{"formula": "BaH2SiP4O14", "sg": "P-1", "case": "holes", "xc": "HSE06 + SOC", "remark": "The holes are so heavy that they may hop rather than move in bands, which the calculation assumes", "Seebeck coefficient at 300 K (doping 1e+18 per cm³) [μV/K]": 764, "Seebeck coefficient at 300 K (doping 1e+19 per cm³) [μV/K]": 565, "Seebeck coefficient at 300 K (doping 1e+20 per cm³) [μV/K]": 366, "Seebeck coefficient at 300 K (doping 1e+21 per cm³) [μV/K]": 165}
{"formula": "α-MoTe2", "case": "p-type conduction", "xc": "HSE06 + SOC", "Seebeck coefficient at 300 K (doping 1e+18 per cm³) [μV/K]": 577, "Seebeck coefficient at 300 K (doping 1e+19 per cm³) [μV/K]": 380, "Seebeck coefficient at 300 K (doping 1e+20 per cm³) [μV/K]": 194, "Seebeck coefficient at 300 K (doping 1e+21 per cm³) [μV/K]": 50}
{"formula": "Rb3Sc(OH)6", "sg": "R-3c, #167", "case": "conduction-band electrons", "xc": "HSE06 + SOC", "Seebeck coefficient at 300 K (doping 1e+18 per cm³) [μV/K]": -406, "Seebeck coefficient at 300 K (doping 1e+19 per cm³) [μV/K]": -216, "Seebeck coefficient at 300 K (doping 1e+20 per cm³) [μV/K]": -70}
{"formula": "PtS", "sg": "P4_2/m, #84", "case": "p-type conduction", "xc": "HSE06 + SOC", "Seebeck coefficient at 300 K (doping 1e+18 per cm³) [μV/K]": 686, "Seebeck coefficient at 300 K (doping 1e+19 per cm³) [μV/K]": 490, "Seebeck coefficient at 300 K (doping 1e+20 per cm³) [μV/K]": 305, "Seebeck coefficient at 300 K (doping 1e+21 per cm³) [μV/K]": 135}